Simulation summary

- trigonal Mg-Pd-In compound Mg₂Pd₄In₃ (P-3m1, No. 164): r2SCAN meta-GGA DOS at the Fermi level 0.33 per eV per atom